First-principles data

Formula  Space group  measured  Method  Result
CuAu-type BiNa  -  a = 3.47, c = 4.81 Å (BiNa type), density 6.65 g/cm³ (X-ray)  PBEsol  a-axis length 3.387 Å; c-axis lattice parameter 4.847 Å; density 6.927 g/cc; mean nearest-neighbour distance 3.387 Å
TiWO5  Pmn21  -  r2SCAN  a-axis length 3.792 Å; lattice parameter b 3.873 Å; c-axis lattice parameter 12.58 Å; density 5.604 g/cc; mean nearest-neighbour distance 1.810 Å; minimum first-shell coordination distance d_min of Ti 1.704 Å